Calculated properties

Pu4Sb3P (Pm-3m) by PBEsol => cell volume V 219.6 Å³, number of formula units Z 1
LiCd₂InTe₄ (I4̄2m, No. 121) by AM05 => cell volume V 542.7 Å³, number of formula units Z 2, volume per atom 33.92 Å³
SrSi₄O₉ (P6̄c2, No. 188) by SevenNet-0 (machine-learned potential) => cell volume V 343.3 Å³, number of atoms in the cell 28
TaNbCN (P4/mmm, No. 123) by PET-OMAD-S (machine-learned potential) => cell volume V (4 atoms) 42.86 Å³